Simulation summary

We ran DFT (r2SCAN) on La₂AgIn₃ in P3m1 and found that its bulk modulus is 58 GPa.
When Np2Rh2Zn in P4/mbm is calculated with hybrid DFT (HSE06), the magnetic moment is 1.58 μB per atom.